Simulation summary

Al5Mo (space group P6_322)
functional: r2SCAN
rigidity modulus: 106 GPa
E-modulus: 252 GPa
Poisson's ratio: 0.19
D_calc: 4.22 g/cm^3
bulk modulus −V(∂P/∂V): 133 GPa
universal elastic anisotropy index: 0.04
lab value: Al5Mo (phase not stated): density 3.981 g/cm³ (X-ray)

β-silicon nitride, Ag_i center
functional: r²SCAN with HSE06 band edges
ε(0/1+) − E_v: 4.46 eV
E_c − ε(0/1+): 1.31 eV
ε(1-/0) − E_v: 4.65 eV
E_c − ε(1-/0): 1.12 eV

AlCd2AgS4 (space group I-42m)
functional: r2SCAN
elastic constant C11: 81.6 GPa
elastic constant C12: 57.2 GPa
elastic constant C13: 57.2 GPa
elastic constant C33: 75.0 GPa
elastic constant C44: 26.4 GPa
elastic constant C66: 28.0 GPa

Cu2CaSi2 (space group I4/mmm)
functional: r2SCAN
resistivity at 300 K with current parallel to a: 9.7 μΩ-cm
ρ_c(300 K): 6.9 μΩ-cm

BiSbSe4 (space group P-1)
functional: r²SCAN+rVV10
E_f: -0.29 eV/atom

Li2CuW2O8 (space group P-1)
functional: r²SCAN+U
D_calc: 6.85 g/cm^3
energy above the convex hull of competing phases: -12 meV per atom

GaCu3Pt4 (space group I4/mmm)
functional: r2SCAN
bulk modulus B_0: 213 GPa

La2MgSiO6 (space group R-3)
functional: PBEsol
E_f: -3.28 eV/atom

Mg3Sr2H10 (space group C2/m), holes in the valence band
functional: r²SCAN + spin-orbit coupling
absolute Seebeck coefficient S(T = 900 K) at doping level N = 1e+18 cm⁻³: 732 μV K⁻¹
absolute Seebeck coefficient S(T = 900 K) at doping level N = 1e+19 cm⁻³: 534 μV K⁻¹
absolute Seebeck coefficient S(T = 900 K) at doping level N = 1e+20 cm⁻³: 337 μV K⁻¹
absolute Seebeck coefficient S(T = 900 K) at doping level N = 1e+21 cm⁻³: 147 μV K⁻¹

(110)-oriented ordered Mg0.8Zn0.2In surface (space group P4/mmm), film thickness 6.7 Å
functional: LDA
work function φ: 4.14 eV

YCu2O4 (space group C2/c)
functional: HSE06
calculated energy band gap: 2.11 eV

Cr2GaC (chromium gallium carbide) (space group C2/m)
functional: r2SCAN
minimum optical phonon frequency ω_min at the Γ point (imaginary modes negative): 120.2 cm⁻¹

CTeO5 (space group P2_1/c)
functional: r²SCAN+rVV10
D_calc: 3.51 g/cm^3
energy above the convex hull of competing phases: 66 meV per atom
cohesive energy (E_coh): 4.60 eV/atom

OsK3H7 (space group Fmm2)
functional: r2SCAN
volume per atom: 13.6 Å³ per atom

ErCuGe (space group P63mc)
functional: r2SCAN
minimum Cu–Ge interatomic distance: 2.47 angstrom
minimum Er–Cu interatomic distance: 2.86 angstrom

PtOsRe8 (space group Pm)
functional: time-dependent LDA
main EELS peak energy (TDDFT): 29.2 eV